DFT results

## monoclinic Pt₂SnS₆ in C2/m
DFT-HSE06 results
electronic part of the relative permittivity (ε_el): 8.89
index of refraction: 2.98
double refraction: 1.010
reflectance in the transparent region below the gap: 0.248
electronic polarizability volume: 32.1 Å³ per formula unit